DFT (r2SCAN) run on monoclinic TaTiW4 [C2/m], uniaxial strain ε = -1.6% along [010] finished: lattice constant a = 10.22 Å, lattice constant b = 3.128 Å, lattice constant c = 6.377 Å, density = 16.52 g/cm³, mean distance to the nearest neighbour = 2.724 Å, shortest distance from Ti to its first shell of neighbours = 2.785 Å
DFT (r2SCAN) run on Sr5Al2Bi [I4/mcm] finished: net spin moment (with spin-orbit coupling) = 2.22 μB per formula unit
DFT (r2SCAN) run on interface between largely disordered Sr3Rh and amorphous HfO2, interfacial oxygen 7 nm⁻² (remark: a learned potential made the glass; this method failed its lab check) finished: effective work function = 3.347 eV
r2SCAN+rVV10 run on ScPt (110)/Zr3GeO8 (101) finished: shortest distance across = 1.99 Å, interface dipole = 0.93 eV
DFT (r2SCAN) run on orthorhombic MgSeO3 (magnesium selenite) [Pnma], temp. 600 K finished: lattice thermal conductivity = 3.1 W/(m K), isotopically pure lattice thermal conductivity = 3.2 W/(m K), lattice thermal conductivity in 100 nm grains = 2.7 W/(m K), lattice thermal diffusivity = 0.94 mm²/s, isochoric heat capacity = 3.35 MJ/(m³ K), heat capacity weighted anharmonic linewidth percent of frequency = 4.2
r2SCAN+rVV10 run on triclinic C10H12O14Y2 [P-1] finished: energy above hull = 83 meV/atom, cohesive energy = 5.32 eV/atom, density = 2.45 g/cm³
r2SCAN+rVV10 run on monoclinic C4H10ClNO3 [P2_1] finished: bulk over shear modulus = 3.92, longitudinal sound speed = 3.93 km/s, transverse sound speed = 1.72 km/s, mean sound speed = 1.94 km/s, Debye temperature = 269 K, minimum lattice thermal conductivity = 0.89 W/(m K)
HSE06+D3(BJ) run on trigonal Sn3S2Se4 [P3m1], uniaxial strain ε = -1% along [0001] finished: calculated smallest direct gap = 1.707 eV, energy relative to the unstrained cell = 0.276 meV/atom, uniaxial stress, positive in tension = -0.391 GPa
DFT (r2SCAN) run on tetragonal FeSn4 [I4/mmm] finished: volume = 24 Å³/atom
DFT (r2SCAN) run on Ba3Pt8Cu [R3m] finished: interband ε2 (3 eV) = 11, interband ε2 (5 eV) = 7.1
DFT (r2SCAN) run on orthorhombic Y4PdPt3 [Pmm2] finished: formation energy = -1.2 eV/atom
r2SCAN with spin–orbit coupling run on Cd4ZnSe5 [R3m], electrons finished: Seebeck coefficient at 600 K (doping 1e+18 per cm³) = -299 μV/K, Seebeck coefficient at 600 K (doping 1e+19 per cm³) = -129 μV/K
MS2 run on triclinic Na2InYIBr5 [P1], with the lattice vectors of Na2InSbIBr5 finished: calculated smallest direct gap = 3.363 eV
r2SCAN with spin–orbit coupling run on monoclinic ZnSiP [C2/m] (remark: The undoped crystal's own electrons and holes change the coefficient by 10 μV/K or more up to 10¹⁹ per cm³ at 300 K, up to 10²⁰ at 600 K and up to 10²⁰ at 900 K, and the second set's often at heavier doping and lower temperature too. Those values, of which some even have their sign reversed, hang on the overlap, and on giving electrons and holes the same relaxation time. r2SCAN can close a real gap. HSE06 gives these bands a gap of 0.37 eV) finished: undoped Seebeck coefficient (300 K) = -12 μV/K, undoped Seebeck coefficient (600 K) = -20 μV/K, undoped Seebeck coefficient (900 K) = -40 μV/K
DFT (r2SCAN) run on Y2AlF9 [P-3m1], (0001) surface, ending in half a plane of F over Al, from the bulk band edges finished: surface electron affinity = 3.4 eV
r2SCAN+rVV10 run on AgHg2InSe4 [I-42m], (001) surface, ending in half a plane of Hg over 2 Se finished: surface energy = 0.2 J/m2